Computed values

Rb4Ag3Cl10 in I4/mmm by r2SCAN+rVV10 → elastic shear modulus 11.8 GPa, Young modulus 31.6 GPa, Poisson's ratio 0.34, crystal density 3.68 g/cm^3, bulk modulus 33.4 GPa, universal elastic anisotropy index 0.80
RhInSn in F-43m by DFT (r2SCAN) → elastic shear modulus 35.7 GPa, Young modulus 97.0 GPa, Poisson's ratio 0.36, crystal density 8.87 g/cm^3, bulk modulus 113 GPa, universal elastic anisotropy index 0.01
monoclinic ruthenium iridium silicide RuIrSi2 in Cm by DFT (r2SCAN) → elastic shear modulus 116 GPa, Young modulus 303 GPa, Poisson's ratio 0.31, crystal density 11.2 g/cm^3, bulk modulus 258 GPa, universal elastic anisotropy index 0.61
cubic intermetallic CrRh7 in Fm-3m by DFT (r2SCAN) → elastic shear modulus 155 GPa, Young modulus 387 GPa, Poisson's ratio 0.25, crystal density 11.7 g/cm^3, bulk modulus 258 GPa, universal elastic anisotropy index 0.36
tetragonal intermetallic TiCoPdCu in P4mm by DFT (r2SCAN) → elastic shear modulus 68.4 GPa, Young modulus 181 GPa, Poisson's ratio 0.32, crystal density 8.68 g/cm^3, bulk modulus 167 GPa, universal elastic anisotropy index 1.7
ScAu6Si2 in P4/mmm by DFT (r2SCAN) → elastic shear modulus 20.3 GPa, Young modulus 58.1 GPa, Poisson's ratio 0.43, crystal density 13.5 g/cm^3, bulk modulus 134 GPa, universal elastic anisotropy index 0.45
tetragonal titanium molybdenum silicide TiMo5Si2 in P-4m2 by DFT (r2SCAN) → elastic shear modulus 139 GPa, Young modulus 350 GPa, Poisson's ratio 0.26, crystal density 8.32 g/cm^3, bulk modulus 245 GPa, universal elastic anisotropy index 0.11
Sr2LaIrO6 in C2/m by DFT (r2SCAN) → elastic shear modulus 31.6 GPa, Young modulus 87.9 GPa, Poisson's ratio 0.39, crystal density 6.74 g/cm^3, bulk modulus 131 GPa, universal elastic anisotropy index 8.8
tetragonal titanium antimonide Ti3Sb in I4/mcm by DFT (r2SCAN) → elastic shear modulus 61.2 GPa, Young modulus 156 GPa, Poisson's ratio 0.27, crystal density 6.05 g/cm^3, bulk modulus 113 GPa, universal elastic anisotropy index 0.53
orthorhombic thorium cobalt carbide ThCoC2 in Amm2 by DFT (r2SCAN) → elastic shear modulus 97.8 GPa, Young modulus 252 GPa, Poisson's ratio 0.29, crystal density 9.96 g/cm^3, bulk modulus 193 GPa, universal elastic anisotropy index 0.26
GdZn12 in I4/mmm by DFT (r2SCAN) → elastic shear modulus 62.8 GPa, Young modulus 154 GPa, Poisson's ratio 0.23, crystal density 7.93 g/cm^3, bulk modulus 94.1 GPa, universal elastic anisotropy index 0.15
V4WMo4 in I4/mmm by DFT (r2SCAN) → elastic shear modulus 79.5 GPa, Young modulus 215 GPa, Poisson's ratio 0.35, crystal density 9.83 g/cm^3, bulk modulus 246 GPa, universal elastic anisotropy index 0.91